DFT results

Ti-Nb-Cu compound TiNbCu2 [P4mm]
functional: r2SCAN
volume of the conventional unit cell: 58.31 Å³
number of formula units Z: 1

MgSe (magnesium selenide) [P4222]
functional: r2SCAN
volume of the unit cell: 225.4 Å³
number of atoms in the cell: 8
volume per atom: 28.17 Å³

CuGa2PS2 [I-4m2]
functional: r2SCAN
unit cell volume: 230.0 Å³
number of atoms in the cell: 12
volume per atom: 19.17 Å³

Rb2LiAgThO4 [Cm]
functional: MACE-MPA-0 (machine-learned potential)
unit cell volume: 334.5 Å³
number of atoms in the cell: 18

CsNa2MnO4 (cesium sodium manganese oxide) [I-42m]
functional: r2SCAN+U
volume of the conventional unit cell (Z = 2): 264.0 Å³

Sc6MnP2 (scandium manganese phosphide) [P-62m]
functional: r2SCAN
unit cell volume (9 atoms): 176.1 Å³

LaHI2 [P63/mmc]
functional: r2SCAN+D4
unit cell volume: 243.8 Å³
number of atoms in the cell: 8

AlBO3 [Cc]
functional: HSE06
unit cell volume (20 atoms): 200.8 Å³

Ba-La-Au compound Ba3LaAu4 [P4/mmm]
functional: r2SCAN
cell volume V (Z = 1): 243.4 Å³

MnFeO2(OH)2 [Pmn21]
functional: r2SCAN
cell volume (16 atoms): 139.2 Å³

Ge2HfZrO6 [P4/mmm]
functional: SevenNet-l3i5 (machine-learned potential)
unit cell volume (10 atoms): 139.6 Å³
volume per atom: 13.96 Å³

RbKCdO2 (rubidium potassium cadmium oxide) [I4mm]
functional: revTPSS
unit cell volume: 235.9 Å³
number of atoms in the cell: 10

Mn-Nb-Al compound MnNbAl [P63/mmc]
functional: TM
conventional cell volume: 89.84 Å³
number of formula units Z: 2

Ca2MnO3 (calcium manganese oxide) [Immm]
functional: PET-OMat-S (machine-learned potential)
unit-cell volume: 158.4 Å³
number of formula units Z: 2

Tl-Bi compound Tl3Bi [P63/mmc]
functional: PBEsol
conventional cell volume: 260.3 Å³
number of formula units Z: 2
volume per atom: 32.53 Å³

ZnBe3Se4 (zinc beryllium selenide) [P-4m2]
functional: HSE06
conventional cell volume: 147.8 Å³
number of formula units Z: 1

Ni5CoSe8 (nickel cobalt selenide) [F-43m]
functional: r2SCAN
cell volume: 1000 Å³
number of atoms in the cell: 56
volume per atom: 17.86 Å³

CaScSb2 (calcium scandium antimonide) [I4/mmm]
functional: PBEsol
volume of the unit cell: 432.4 Å³
number of atoms in the cell: 16
volume per atom: 27.02 Å³

bct-BN
functional: HSE06
volume of the conventional unit cell: 48.78 Å³
number of atoms in the cell: 8

InSnP (indium tin phosphide) [F-43m]
functional: MS-B86bl
unit cell volume: 328.4 Å³
number of formula units Z: 4

Li2RuSnN (lithium ruthenium tin nitride) [P4/mmm]
functional: r2SCAN
cell volume (Z = 1): 65.85 Å³
volume per atom: 13.17 Å³

Sn2OF2 [C2/m]
functional: r2SCAN+rVV10
conventional cell volume: 360.8 Å³
number of atoms in the cell: 20
volume per atom: 18.04 Å³

PbSnTe2 [P4/mmm]
functional: PBEsol
cell volume V (Z = 1): 129.4 Å³

CsSn4S8 [R-3m]
functional: r2SCAN+rVV10
unit cell volume (hexagonal axes, 39 atoms): 1228 Å³
volume per atom: 31.48 Å³